* NiAlCr4S8 (F-43m, #216): r2SCAN Curie Weiss temperature -86 K
* Y2MgIrO6 (R3, #146): r2SCAN Curie Weiss temperature -16 K
* CsRbMnF6 (F-43m, #216): r2SCAN+U Curie Weiss temperature -0.81 K
* ZrAg2 (Cmcm): r2SCAN Curie Weiss temperature 320 K